Within r2SCAN meta-GGA, ordered MgS$_{0.6}$Se$_{0.4}$ (space group Cm, no. 8) is found to have a mean Mg-site bond distance (CN = 4) of 2.498 Å.